First-principles data

When La$_{2}$ScAlO$_{6}$ [P2$_{1}$/c] is calculated with r²SCAN, the net magnetic moment is 0.00 μB/formula unit.

We ran r2SCAN+U on ScCrO3 [Pnma] and found that its net magnetic moment is 0.00 μB/formula unit.

We ran r²SCAN on Mo$_{3}$BN$_{5}$ [P6$_{3}$/mmc] and found that its net magnetic moment is 0.00 μB/formula unit.

When (CH4)(S8) [P4/n] is calculated with r2SCAN+D4, the net magnetic moment is 0.00 μB/formula unit.